Calculated properties

formula	space group	functional	remark	result
CuRhTiW	P4mm, #99	DFT-PBEsol	doubtful: the cell is unstable against strain in DFT	elastic constant C11 216.8 GPa; elastic constant C12 262.6 GPa; elastic constant C13 183.6 GPa; elastic constant C33 293.8 GPa; elastic constant C44 121.7 GPa
C3Si2V	P3m1, #156	SevenNet-l3i5 (machine-learned potential)	-	elastic constant C11 314.7 GPa; elastic constant C12 150.2 GPa; elastic constant C13 135.3 GPa; elastic constant C33 315.5 GPa; elastic constant C44 -26.06 GPa
GeNNaO	R3m, #160	DFT-PBEsol	doubtful: the cell is unstable against strain in DFT	elastic constant C11 32.10 GPa; elastic constant C12 15.48 GPa; elastic constant C13 16.83 GPa; elastic constant C33 89.63 GPa; elastic constant C44 -86.67 GPa
CaGe2	I4/mmm, #139	DFT-PBE	doubtful: the cell is unstable against strain in DFT	elastic constant C11 44.73 GPa; elastic constant C12 23.80 GPa; elastic constant C13 9.48 GPa; elastic constant C33 137.8 GPa; elastic constant C44 -14.11 GPa
AuCu2In	P3m1, #156	PET-OMat-S (machine-learned potential)	doubtful: it relaxed to a cell whose proportions differ from the given one's by over 8%	elastic constant C11 81.06 GPa; elastic constant C12 82.06 GPa; elastic constant C13 85.60 GPa; elastic constant C33 168.1 GPa; elastic constant C44 40.40 GPa
Mg3S2	R32	DFT-PBEsol	doubtful: the cell is unstable against strain in DFT	elastic constant C11 70.84 GPa; elastic constant C12 44.04 GPa; elastic constant C13 20.68 GPa; elastic constant C33 127.5 GPa; elastic constant C44 -53.37 GPa
CsCl-type IrLu	-	DFT-PBEsol	-	elastic constant C11 156.6 GPa; elastic constant C12 166.8 GPa; elastic constant C44 79.24 GPa